Simulation summary

| formula | space group | case | method | remark | energy of defect formation with the Fermi level at the gap centre [eV] |
|---|---|---|---|---|---|
| LaTa3O9 | P21/m, no. 11 | vacant La site, in the growth environment that most promotes this defect | r2SCAN with HSE06 band edges | By its imaginary polar vibration the perfect crystal would distort at 0 K, and these numbers are for the undistorted form | 1.74 |
| In3AlSb4 | I-42m, no. 121 | C replacing Sb, in the growth environment that most promotes this defect | r2SCAN+rVV10 with HSE06 band edges | - | 2.66 |
| RbYS2 | R-3m, no. 166 | vacant Rb site, in the growth environment that most promotes this defect | r2SCAN+rVV10 with HSE06 band edges | - | -0.04 |
| TiSnO4 | Cm, no. 8 | Fe replacing Sn, Wyckoff site 2a, (x, y, z) = (0.68, 0, 0.65), atomic chemical potentials minimizing the defect formation energy | r2SCAN with HSE06 band edges | further charges may be stable | 0.63 |
| skippenite (Bi2TeSe2) | R-3m, no. 166 | Sn replacing Bi, in the growth environment that most promotes this defect | r2SCAN+rVV10 with HSE06 band edges | further charges may be stable | 0.22 |
| Er3CuSnS7 | P63, no. 173 | vanadium replacing Sn, in the growth environment that most promotes this defect | r2SCAN with HSE06 band edges | - | 1.20 |
| BaP4Te2 | Pnma, no. 62 | O replacing P, Wyckoff 4c, x = 0.1, y = 0.25, z = 0.67, in the chemical potential limit that most favors the defect | r2SCAN+rVV10 with HSE06 band edges | further charges may be stable | 2.03 |
| Sr4BiI5 | C2/m, no. 12 | La replacing Sr, Wyckoff position 4i (0.5, 0, 0.76), at the chemical potential limit that most favours the defect | r2SCAN+rVV10 with HSE06 band edges | further charges may be stable | 0.33 |
| Li4Ca2MgSi2N6 | C2/m, no. 12 | Al replacing Mg, in the growth environment that most promotes this defect | r2SCAN with HSE06 band edges | - | 1.30 |
| Na2PtH6 | Fm-3m | interstitial Na, in equilibrium with the phases into which the crystal would decompose | r2SCAN with HSE06 band edges | - | -0.77 |
| orthorhombic CaZrO3 | - | vacant Ca site, in the growth environment that most promotes this defect | r2SCAN with HSE06 band edges | further charges may be stable | 0.59 |
| In2AlSb3 | I-4m2, no. 119 | In interstitial, in the growth environment that most promotes this defect | r2SCAN+rVV10 with HSE06 band edges | further charges may be stable | 1.89 |